crystal & symmetry & method & result \\
\hline
Zn4SSeTe2 & No. 156 & SevenNet-l3i5 (machine-learned potential) & cell volume V 206.6 Å³; number of formula units Z 1 \\
Sn2GeS3 & No. 15 & r²SCAN & cell volume V 556.3 Å³; number of formula units Z 4 \\
LiCrO2 (lithium chromium oxide) & No. 12 & GGA-PBE & cell volume V 70.68 Å³; number of formula units Z 2; volume per atom 8.835 Å³ \\
AlB2-type ScB2 & - & GGA-PBEsol & cell volume V 29.43 Å³; number of formula units Z 1 \\
Al2SiB2 & P63mc & r²SCAN & cell volume V 126.3 Å³; number of atoms in the cell 10 \\
NbNiAl2 & I-4m2 & PET-OMat-S (machine-learned potential) & cell volume V (Z = 2) 118.6 Å³ \\
ottemannite Sn2S3 & No. 62 & HSE06+D3 & cell volume V (Z = 4) 446.0 Å³ \\
12R-PbI2 & No. 166 & MACE-MPA-0+D3(BJ) (machine-learned potential) & cell volume V (hexagonal axes, Z = 6) 764.0 Å³ \\